Computed values

r2SCAN+rVV10 run on BaCa2Te3 (No. 164), (10-12) surface plane, Te termination above BaCa2Te, from the bulk band edges finished: E_vac − E_CBM = 2.89 eV